First-principles data

crystal & space group & functional & result \\
\hline
BaCu$_{2}$Ge & Pmmn & r²SCAN & partial DOS of Ba 5d states at E$_{F}$ per eV and Ba atom 0.53; partial DOS of Cu 3d states at E$_{F}$ per eV and Cu atom 0.050; partial DOS of Ge 4s states at E$_{F}$ per eV and Ge atom 0.015; partial DOS of Ge 4p states at E$_{F}$ per eV and Ge atom 0.16 \\
NiPd$_{3}$Ge$_{2}$ & Ibam & r²SCAN & partial DOS of Ni 3d states at E$_{F}$ per eV and Ni atom 0.22; partial DOS of Pd 4d states at E$_{F}$ per eV and Pd atom 0.087; partial DOS of Ge 4s states at E$_{F}$ per eV and Ge atom 0.036; partial DOS of Ge 4p states at E$_{F}$ per eV and Ge atom 0.17 \\
CdBiSb & P$\bar{1}$ & r2SCAN+rVV10 & partial DOS of Cd 4d states at E$_{F}$ per eV and Cd atom 0.006; partial DOS of Bi 6s states at E$_{F}$ per eV and Bi atom 0.034; partial DOS of Bi 6p states at E$_{F}$ per eV and Bi atom 0.24; partial DOS of Sb 5s states at E$_{F}$ per eV and Sb atom 0.024; partial DOS of Sb 5p states at E$_{F}$ per eV and Sb atom 0.43 \\
Ta$_{3}$CoN & P$\bar{1}$ & r²SCAN & partial DOS of Ta 5d states at E$_{F}$ per eV and Ta atom 0.68; partial DOS of Co 3d states at E$_{F}$ per eV and Co atom 0.93; partial DOS of N 2p states at E$_{F}$ per eV and N atom 0.076 \\